DFT results

Ge₅Si₇ (Cm), +1% biaxial strain in the (001) plane
functional: HSE06@PBE
computed smallest direct gap: 1.206 eV

GeSiN₂O (Cm), (010) surface, 7.5 Å film
functional: PBE+D3(BJ)
computed smallest direct gap: 1.458 eV

PbZnSSe (R3m)
functional: PW91
computed smallest direct gap: 1.506 eV

zinc-blende CdSe (F4̄3m), -1.6% uniaxial strain along [001]
functional: DFT-LDA
computed smallest direct gap: 0.512 eV
observed: unstrained CdSe (sphalerite, F-43m): band gap = 1.7 eV (300 K, direct)

HfZrO₄ (Pc), (010) surface, 5.2 Å film
functional: HSE06@PBE
computed smallest direct gap: 5.818 eV

Sn₂WSiO₈ (R3m), at 1 GPa
functional: GLLB-SC
computed smallest direct gap: 3.775 eV

In2PAs (P-4m2), on the lattice of In2PSb
functional: HSEsol
computed smallest direct gap: 0.186 eV

Ag6STeCl2 (C2)
functional: DFT (PBE)
computed smallest direct gap: 0.502 eV

AlSb (F-43m), (110) surface, 8.8 Å film
functional: HSE06@PBE
computed smallest direct gap: 1.870 eV
observed: bulk AlSb (F-43m): smallest direct gap = 2.3 eV (300 K)

antifluorite Na₂S
functional: GW (G0W0 from PBEsol)
computed smallest direct gap: 4.226 eV

HfSi₇C₈ (P3m1)
functional: AM05
computed smallest direct gap: 1.245 eV

In₄S₅Se (C2), at 4 GPa
functional: DFT (PBE)
computed smallest direct gap: 0.491 eV